Computed values

* orthorhombic GeF<sub>2</sub> (germanium difluoride) (space group Pnma): rev-vdW-DF2 cell volume V (12 atoms) 191.7 Å³
* C54 niobium disilicide: r2SCAN conventional cell volume (Z = 8) 352.0 Å³